Simulation summary

PbCdUO6 (Pmma) was studied in r2SCAN meta-GGA (remark: no self-trapped carrier was found), where its electron self-trapping energy equals 0.00 eV.